Computed values

We ran DFT-PBEsol on In2BSb3 [I-4m2] and found that its Debye temperature from elastic constants is 211.1 K. We ran DFT-PBEsol on TiSi4C5 [Imm2] and found that its Debye temperature from elastic constants is 886.7 K.